Calculated properties

O3SSr4 in Pm-3m by r2SCAN meta-GGA (remark: doubtful: it includes the strain energy of another functional's geometry) => formation energy referenced to the Fm-3m phases of SrO and SrS 229.9 meV/atom
Sr4S3O in Pm-3m by DFT (PBE) (remark: doubtful: the cell and its end members may not have kept one structure) => formation energy referenced to the Fm-3m phases of SrO and SrS 145.3 meV/atom